Calculated properties

[r2SCAN meta-GGA] La₂N₂S in #15: La-projected mean phonon frequency = 125 cm^-1, N-projected mean phonon frequency = 466 cm^-1, S-projected mean phonon frequency = 213 cm^-1